1T-SnSe2 (space group P-3m1), temperature: 600, bands: hse06, doping: 19 / Boltzmann transport at a constant relaxation time (r²SCAN's bands fitted to HSE06's, with spin-orbit coupling) / Seebeck coefficient with 10¹⁹ electrons per cm³ at 600 K from the bands alone -392 μV/K / conductivity mass with 10¹⁹ electrons per cm³ at 600 K 0.31 mₑ / complexity factor with 10¹⁹ electrons per cm³ at 600 K 6.3 / peak power factor with electrons at 600 K for 10 fs 40.9 μW/(cm K²) / peak power factor with electrons at 600 K for 10 fs along the best axis 48.6 μW/(cm K²) / ratio of the best axis's peak power factor with electrons at 600 K to the worst axis's at that doping 2.0